Simulation summary

* MgHfTiZnAl4 in Pmm2, spin-orbit: if heavy: Ziman's formula (on r²SCAN's electron-phonon coupling, with PBEsol's spin-orbit correction) temperature coefficient of the phonon-limited resistivity at room temperature (r2SCAN, with any spin-orbit correction) 0.393 % per K
* Ta4Nb4W in I4/mmm, spin-orbit: if heavy: Ziman's formula (on r²SCAN's electron-phonon coupling, with PBEsol's spin-orbit correction) temperature coefficient of the phonon-limited resistivity at room temperature (r2SCAN, with any spin-orbit correction) 0.355 % per K